compound & symmetry & theory & result \\
\hline
TaNbGaB & Cm & PBEsol & unit cell volume 236.0 Å³; number of formula units Z 4; volume per atom 14.75 Å³ \\
ZnCd3O4 & Pm-3m & PBE & cell volume 102.7 Å³; number of formula units Z 1 \\
Mg1 O12 Si2 Sn2 Zn3 & R3 & MACE-MPA-0+D3(BJ) (machine-learned potential) & unit-cell volume (hexagonal axes) 619.8 Å³; number of formula units Z 3; volume per atom 10.33 Å³ \\
Ag1 Cr1 Pd2 & P4/mmm & LDA & unit-cell volume 57.14 Å³; number of formula units Z 1; volume per atom 14.29 Å³ \\
Cd2 Se1 Te1 & R$\bar{3}$m & PBEsol & unit cell volume (hexagonal axes, 12 atoms) 295.2 Å³ \\
LiAuI4 & P21/c & PBE+D3(BJ) & conventional cell volume (12 atoms) 383.2 Å³; volume per atom 31.93 Å³ \\
Mn3Ir & I4/mmm & MACE-MPA-0 (machine-learned potential) & unit cell volume 195.6 Å³; number of formula units Z 4 \\
Rb2KWS4 & I-42m & PBEsol & unit cell volume (Z = 2) 477.1 Å³ \\
Ag1 Li3 Pd2 Y6 & I4mm & r2SCAN & unit-cell volume (24 atoms) 571.5 Å³; volume per atom 23.81 Å³ \\
Ag2 Ta3 & Fmmm & PET-OMat-S (machine-learned potential) & volume of the unit cell (20 atoms) 357.9 Å³ \\
Mg3 Se1 Te3 Zn1 & Cm & HSE06 & cell volume V 490.8 Å³; number of formula units Z 2 \\
Ag17 As1 Pt9 & R3m & PBEsol & cell volume (hexagonal axes, Z = 3) 1296 Å³ \\
tetragonal BIT & - & MACE-MPA-0+D3(BJ) (machine-learned potential) & volume of the conventional unit cell 478.4 Å³; number of formula units Z 2 \\
Ge1 O20 Ti9 & I$\bar{4}$ & r2SCAN+U & volume of the conventional unit cell (60 atoms) 682.2 Å³; volume per atom 11.37 Å³ \\
Mg2 O3 Zn1 & Cmc2$_{1}$ & r2SCAN & unit cell volume (Z = 4) 283.4 Å³ \\
Al1 Ti1 Zn2 & P4/mmm & r2SCAN & volume of the conventional unit cell 59.00 Å³; number of atoms in the cell 4 \\
Ag3 Ba4 Rh1 & R$\bar{3}$m & PET-MAD-S 1.6 (machine-learned potential) & unit cell volume (hexagonal axes) 753.2 Å³; number of atoms in the cell 24 \\
As2 Ba1 Ir1 Ni1 & I$\bar{4}$m2 & r2SCAN & unit cell volume 209.3 Å³; number of atoms in the cell 10 \\
Ag5GaAs & P4/mmm & PET-OMat-S (machine-learned potential) & volume of the conventional unit cell (7 atoms) 133.3 Å³ \\
Cu1 O6 Sb1 Ti2 & Cm & r2SCAN+rVV10 & cell volume (20 atoms) 260.8 Å³ \\
Al1 Ga1 N2 & I$\bar{4}$2d & PBEsol & unit cell volume 174.6 Å³; number of atoms in the cell 16 \\
SnMo2S5Te & P3m1 & rev-vdW-DF2 & conventional cell volume (9 atoms) 183.4 Å³ \\
Al1 As1 In3 Sb3 & Amm2 & MS-PBEl & volume of the unit cell 518.6 Å³; number of atoms in the cell 16 \\
fluorite-type nickel disilicide & - & PBEsol & volume of the unit cell 156.7 Å³; number of formula units Z 4 \\